crystal; space group; case; functional; remark; result
GdInO3; Pnma, no. 62; temperature: 300; Boltzmann equation in r²SCAN; without scattering by spins; "Tr(κ_L)/3 at 300 K from DFT (r2SCAN) and the Boltzmann transport equation 1.90 W/mK; r2SCAN phonon thermal conductivity κ_ph in the direction of poorest heat conduction at 300 K 1.69 W/mK; ratio of maximum to minimum directional lattice thermal conductivity at 300 K from the Boltzmann transport equation with the r2SCAN functional 1.21"
zinc-blende MgSe; F-43m, no. 216; temperature: 300; Boltzmann equation in r²SCAN; -; "Tr(κ_L)/3 at 300 K from DFT (r2SCAN) and the Boltzmann transport equation 26.88 W/mK; r2SCAN phonon thermal conductivity κ_ph in the direction of poorest heat conduction at 300 K 26.9 W/mK; ratio of maximum to minimum directional lattice thermal conductivity at 300 K from the Boltzmann transport equation with the r2SCAN functional 1.00; mean relative spectral width of the phonon modes at 300 K from Boltzmann transport theory at the r²SCAN level 0.74 %; Wigner coherence term as a fraction of the total lattice thermal conductivity at 300 K (r2SCAN, Boltzmann transport) 0.65 %"
LiHfON; I41md, no. 109; temperature: 300, grain: 20; Boltzmann equation in r²SCAN; -; "Tr(κ_L)/3 at 300 K from DFT (r2SCAN) and the Boltzmann transport equation 10.56 W/mK; smallest eigenvalue of the κ_L tensor at 300 K (r2SCAN-BTE) 9.48 W/mK; ratio of maximum to minimum directional lattice thermal conductivity at 300 K from the Boltzmann transport equation with the r2SCAN functional 1.17; mean relative spectral width of the phonon modes at 300 K from Boltzmann transport theory at the r²SCAN level 3.56 %; Wigner coherence term as a fraction of the total lattice thermal conductivity at 300 K (r2SCAN, Boltzmann transport) 2.80 %; average lattice thermal conductivity at 300 K for a grain size of 20 nm (r2SCAN) 2.54 W/mK"